SnGe2Si in I2_12_12_1
functional: PET-OMat-S (machine-learned potential)
volume of the conventional unit cell: 412.0 Å³
number of formula units Z: 4
volume per atom: 25.75 Å³